First-principles data

| Formula | Space group | Method | Result |
|---|---|---|---|
| hexagonal CoZr₆Se₂ | P6̄2m, no. 189 | r2SCAN | 4d-projected electron count per Zr site in the occupied bands 3.2; mean energy of the filled zirconium 4d states measured from the Fermi level -1.89 eV; 3d-projected electron count per Co site in the occupied bands 7.8; mean energy of the filled cobalt 3d states measured from the Fermi level -2.05 eV; 4p-projected electron count per Se site in the occupied bands 4.4; mean energy of the filled selenium 4p states measured from the Fermi level -5.62 eV |
| orthorhombic SnCoLu | Pnma, no. 62 | r2SCAN | 5s-projected electron count per Sn site in the occupied bands 1.3; mean energy of the filled tin 5s states measured from the Fermi level -8.09 eV; 5p-projected electron count per Sn site in the occupied bands 3.2; mean energy of the filled tin 5p states measured from the Fermi level -2.92 eV |
| monoclinic Y₆P₂NS₃ | C2/m, no. 12 | r2SCAN | 4d-projected electron count per Y site in the occupied bands 1.9; mean energy of the filled yttrium 4d states measured from the Fermi level -3.54 eV; 3p-projected electron count per P site in the occupied bands 3.9; mean energy of the filled phosphorus 3p states measured from the Fermi level -3.33 eV; 2p-projected electron count per N site in the occupied bands 4.2; mean energy of the filled nitrogen 2p states measured from the Fermi level -3.72 eV |
| orthorhombic Ga₄Sc₂Ca | Immm, no. 71 | r2SCAN | 3d-projected electron count per Sc site in the occupied bands 1.7; mean energy of the filled scandium 3d states measured from the Fermi level -1.38 eV; 4s-projected electron count per Ga site in the occupied bands 1.1; mean energy of the filled gallium 4s states measured from the Fermi level -6.56 eV; 4p-projected electron count per Ga site in the occupied bands 2.6; mean energy of the filled gallium 4p states measured from the Fermi level -2.31 eV |